First-principles data

crystal & symmetry & functional & density [g/cm³] & energy above competing phases [meV/atom] & cohesive energy [eV/atom] \\
\hline
Sr$_{2}$AlIrS$_{5}$ & Pnma & r2SCAN meta-GGA & 4.67 & 185 & 4.67 \\
Ba4SrO5 & R-3m & r2SCAN meta-GGA & 5.83 & 15 & 5.20 \\